DFT results

## Re(0001) on Ta-ended Ta2N(0001) (ε-Fe2N structure)
r2SCAN+rVV10 results
reversible work per unit area to separate the interface into two free surfaces: 6.04 J m⁻²
work of adhesion (capped at twice the metal surface energy): 6.04 J m⁻²
Young contact angle θ_Y: 28 °
equilibrium interfacial distance d_0: 2.19 Å

## Co(0001)–rock salt-type TiN(110) interface
r2SCAN+rVV10 results
reversible work per unit area to separate the interface into two free surfaces: 3.31 J m⁻²
work of adhesion (capped at twice the metal surface energy): 3.31 J m⁻²
Young contact angle θ_Y: 72.5 °
equilibrium interfacial distance d_0: 1.93 Å

## I-42d CdGeAs2(101) on I-42d AgAlSe2(101), fit 2
r2SCAN+rVV10 results
reversible work per unit area to separate the interface into two free surfaces: 0.78 J m⁻²
shortest interfacial contact distance: 2.56 Å

## YPt3(100) [Pm-3m]/SrBi2Ta2O9(100) [Cmc21] interface
r2SCAN+rVV10 results
remark: this method failed a lab check: work of separation
work per unit area to separate the interface into two free surfaces: 2.52 J m⁻²

## Pm-3m YbPd(111) on P63mc CdS(0001)A
r2SCAN+rVV10 results
remark: this method failed a lab check: work of separation
work per unit area to separate the interface into two free surfaces: 1.94 J m⁻²

## TiN(001)–N-terminated ε-Fe2N-type Ta2N(−12−11) interface
r2SCAN+rVV10 results
reversible work per unit area to separate the interface into two free surfaces: 2.35 J m⁻²
work of adhesion (capped at twice the metal surface energy): 2.35 J m⁻²
Young contact angle θ_Y: 71 °
equilibrium interfacial distance d_0: 1.69 Å

## Sn(100)–rutile-type IrO2(100) interface
r2SCAN+rVV10 results
remark: this method failed its lab check
reversible work per unit area to separate the interface into two free surfaces: 2.22 J m⁻²
Young contact angle θ_Y: 0 °

## MgGeP2(110) [I-42d]/AgGaS2(110) [I-42d] interface, coincidence cell 2
r2SCAN+rVV10 results
reversible work per unit area to separate the interface into two free surfaces: 0.94 J m⁻²
shortest interfacial contact distance: 2.13 Å
interface dipole: -0.23 eV

## Al(111) [Fm-3m]/ZnF2(101) [P42/mnm] interface
r2SCAN+rVV10 results
remark: this method failed a lab check: work of separation
work per unit area to separate the interface into two free surfaces: 1.03 J m⁻²

## VB(010) [Cmcm]/SrNiF6(11-20) [R-3m] interface
r2SCAN+rVV10 results
remark: this method failed a lab check: work of separation
work per unit area to separate the interface into two free surfaces: 4.92 J m⁻²

## Pd(111) on NaCl(001) (rock salt structure)
r2SCAN+rVV10 results
remark: this method failed a lab check: a work of adhesion's change between two substrates
reversible work per unit area to separate the interface into two free surfaces: 0.58 J m⁻²
work of adhesion (capped at twice the metal surface energy): 0.58 J m⁻²
Young contact angle θ_Y: 134 °

## W(100) [Im-3m]/TiSb2(101) [I4/mcm] interface
r2SCAN+rVV10 results
work per unit area to separate the interface into two free surfaces: 3.91 J m⁻²
shortest interfacial contact distance: 2.65 Å
contact potential difference: 0.14 eV

## CrO2(100) [P42/mnm]/In(001) [I4/mmm] interface, coincidence cell 4
r2SCAN+rVV10 results
work per unit area to separate the interface into two free surfaces: 1.74 J m⁻²
shortest interfacial contact distance: 2.11 Å
contact potential difference: 2.52 eV

## Li(100) [Im-3m]/LaPt2(100) [Fd-3m] interface
r2SCAN+rVV10 results
work per unit area to separate the interface into two free surfaces: 2.13 J m⁻²
shortest interfacial contact distance: 2.42 Å
contact potential difference: -0.927 eV

## Ag(111)–zinc blende-type BP(110) interface
r2SCAN+rVV10 results
remark: this method failed its lab check
reversible work per unit area to separate the interface into two free surfaces: 1.53 J m⁻²
work of adhesion (capped at twice the metal surface energy): 1.53 J m⁻²
Young contact angle θ_Y: 77 °

## Li(110) [Im-3m]/AlB2(10-11) [P6/mmm] interface, coincidence cell 3
r2SCAN+rVV10 results
work per unit area to separate the interface into two free surfaces: 1.79 J m⁻²
shortest interfacial contact distance: 2.22 Å
contact potential difference: -1.12 eV